Simulation summary

compound, space group, method, result
Ti3VC4, "Cmmm, orthorhombic", r2SCAN, mean linear thermal expansion (100 K) 2.2 ppm/K; mean linear thermal expansion (200 K) 5.1 ppm/K; mean linear thermal expansion (300 K) 6.8 ppm/K; mean linear thermal expansion (400 K) 7.7 ppm/K; mean linear thermal expansion (500 K) 8.2 ppm/K; mean linear thermal expansion (700 K) 8.7 ppm/K
Ag2MgSnS4, I-4, r2SCAN, mean linear thermal expansion (1000 K) 6.8 ppm/K; mean linear thermal expansion (1300 K) 6.8 ppm/K
molybdenite (MoS2), "P6_3/mmc, hexagonal", r2SCAN+rVV10, mean linear thermal expansion (1000 K) 8.2 ppm/K; mean linear thermal expansion (1300 K) 8.3 ppm/K
MgPd5P, "P4/mmm, tetragonal", r2SCAN, mean linear thermal expansion (100 K) 7.5 ppm/K; mean linear thermal expansion (200 K) 10.6 ppm/K; mean linear thermal expansion (300 K) 11.5 ppm/K; mean linear thermal expansion (400 K) 11.9 ppm/K; mean linear thermal expansion (500 K) 12.1 ppm/K; mean linear thermal expansion (700 K) 12.2 ppm/K